Calculated properties

Au1 Ni1 Pd1 Sn1 (space group P3m1) by DFT (PBEsol) => conventional cell volume 70.73 Å³, number of atoms in the cell 4, volume per atom 17.68 Å³
Al2 La1 O6 Y1 (space group R32) by SevenNet-0 (machine-learned potential) => volume of the conventional unit cell (hexagonal axes) 324.1 Å³, number of atoms in the cell 30, volume per atom 10.80 Å³
tin disulfide (SnS2) (space group Fd-3m) by PET-MAD-S 1.6 (machine-learned potential) => unit-cell volume (Z = 16) 1132 Å³, volume per atom 23.58 Å³
Cd1 Cr1 F6 In1 (space group P312) by r2SCAN meta-GGA => unit cell volume (9 atoms) 154.3 Å³